First-principles data

Measurements on CuAu (phase not stated) find a formation enthalpy of -4.46 kcal/mol (298.15 K). Measurements on CuAu (tetra-auricupride, P4/mmm) find a density of 15.03 g/cm³. According to r2SCAN meta-GGA, CuAu (C2/m, #12) has an E_hull of 16 meV atom⁻¹, a cohesive energy E_c of 3.70 eV atom⁻¹, a D(E_F) of 0.25 per eV per atom, a Sommerfeld constant without mass enhancement of 1.18 mJ/(mol K²), a density of 14.89 g/cm3 and a heat of formation with spin-orbit effects included of -0.050 eV atom⁻¹.

According to r2SCAN meta-GGA, LiNd₂Si₂ (P4/mbm, #127) has an E_hull of 40 meV atom⁻¹, a D(E_F) of 0.48 per eV per atom, a Sommerfeld constant without mass enhancement of 5.70 mJ/(mol K²), a density of 4.88 g/cm3 and a total magnetization excluding 4f moments of 0.86 μB per formula unit.

At the r2SCAN meta-GGA level, Li₂MgSi (P-43m, #215) shows a vibrational entropy at 50 K of 3.6 J/(mol K), a vibrational entropy at 100 K of 20.0 J/(mol K), a vibrational entropy at 200 K of 60.0 J/(mol K), a vibrational entropy at 298 K of 92.4 J/(mol K), a vibrational entropy at 600 K of 156.8 J/(mol K) and a vibrational entropy at 1000 K of 206.8 J/(mol K).

According to PBEsol+DMFT, CaCo₂As₂ (P-3m1, #164) has an electronic specific-heat coefficient γ of 14.430 mJ/(mol K²).

According to r2SCAN meta-GGA, SrPd₃AgIn (P-6m2, #187) has an E_hull of 32 meV atom⁻¹, a cohesive energy E_c of 3.76 eV atom⁻¹, a D(E_F) of 0.33 per eV per atom, a Sommerfeld constant without mass enhancement of 4.68 mJ/(mol K²) and a density of 8.52 g/cm3.

At the r2SCAN meta-GGA level, NiIr2 (Immm) shows a heat capacity C_v at 50 K of 18.6 J/(mol K), a heat capacity C_v at 100 K of 48.0 J/(mol K), a heat capacity C_v at 200 K of 66.3 J/(mol K), a heat capacity C_v at 298 K of 70.8 J/(mol K), a heat capacity C_v at 600 K of 73.8 J/(mol K) and a heat capacity C_v at 1000 K of 74.4 J/(mol K).

At the r2SCAN meta-GGA level, NiCu2Al3 (P4/mmm) shows an E_hull of 38 meV atom⁻¹, a cohesive energy E_c of 4.25 eV atom⁻¹, a D(E_F) of 0.20 per eV per atom, a Sommerfeld constant without mass enhancement of 2.82 mJ/(mol K²) and a density of 5.92 g/cm3.

At the r2SCAN meta-GGA level, Zr₆RhZn₅ (Immm, #71) shows an E_hull of 44 meV atom⁻¹, a cohesive energy E_c of 4.28 eV atom⁻¹, a D(E_F) of 0.60 per eV per atom, a Sommerfeld constant without mass enhancement of 17.0 mJ/(mol K²) and a density of 7.41 g/cm3.